DFT (PBEsol) run on SrSO₃ (P2₁/m) finished: cell volume V = 139.2 Å³, number of formula units Z = 2
r2SCAN meta-GGA run on CdBa₂As₂ (Cmc2₁) finished: cell volume V = 657.8 Å³, number of atoms in the cell = 20
r2SCAN meta-GGA run on Mg₂SSe (P4̄m2) finished: cell volume V = 97.27 Å³, number of formula units Z = 1
PBEsol+D3(BJ) run on GaIn₂AlAs₂P₂ (Cmm2) finished: cell volume V = 374.3 Å³, number of atoms in the cell = 16
DFT (PBEsol) run on MgCa₃Te₈ (R3̄) finished: cell volume V (hexagonal axes) = 1183 Å³, number of formula units Z = 3, volume per atom = 32.86 Å³
r2SCAN meta-GGA run on O3-CoNaO₂ finished: cell volume V (hexagonal axes, 12 atoms) = 111.1 Å³, volume per atom = 9.258 Å³
PET-OMAD-S (machine-learned potential) run on Nb₈CN₅ (C222) finished: cell volume V = 330.2 Å³, number of atoms in the cell = 28, volume per atom = 11.79 Å³
r2SCAN meta-GGA run on TlAgSe (Pnma) finished: cell volume V (Z = 4) = 297.2 Å³, volume per atom = 24.77 Å³
DFT (PBEsol) run on B2 GaRu (Pm3̄m) finished: cell volume V (2 atoms) = 26.74 Å³
SevenNet-l3i5 (machine-learned potential) run on AlGaIn₂O₆ (R3) finished: cell volume V (hexagonal axes) = 336.4 Å³, number of formula units Z = 3
N12-SX run on chalcopyrite CuInS2 (I-42d) finished: cell volume V (16 atoms) = 341.1 Å³
vdW-DF-cx run on NiPtSi₂ (Pmn2₁) finished: cell volume V (Z = 2) = 109.8 Å³